r²SCAN gives Ba6NiPt [P-31c] a magnetic moment of 0.03 μB per atom.
r²SCAN gives SiB6 [R-3m] a magnetic moment of 0.00 μB per atom.